1. monoclinic Sc4CSe2S (#10): r2SCAN cell volume per atom 17.7 Å³ per atom
2. orthorhombic Mn2MgB6 (#71): r2SCAN Mg-site Vzz 0.66 ×10²¹ V/m², electric field gradient asymmetry η at the magnesium nucleus 0.38, Mg quadrupolar coupling constant CQ (absolute value) 3.19 MHz, frequency of the uppermost Mg NQR line 0.932 MHz, Mn-site Vzz 2.30 ×10²¹ V/m², electric field gradient asymmetry η at the manganese nucleus 0.59
3. monoclinic YSb2 (#12): r²SCAN+rVV10 mean Bader atomic volume of yttrium 16.8 Å³, mean Bader atomic volume of antimony 32.9 Å³
4. monazite-type calcium selenate: HSE06 high-frequency dielectric constant ε∞ 2.87, index of refraction 1.69, linear birefringence 0.048, reflectance R (hν < Eg) 0.067, electronic polarizability 7.21 Å³ per formula unit